Computed values

Crystal	Symmetry	Functional	Result
ordered Sn0.8Ge0.2Te	R-3m	r2SCAN+rVV10	calculated VBM–CBM gap 0.06 eV
Ag2CrV2S6	C2/m	r2SCAN + SOC	magnetocrystalline anisotropy constant 0.053 MJ/m³; MAE 0.024 meV per magnetic atom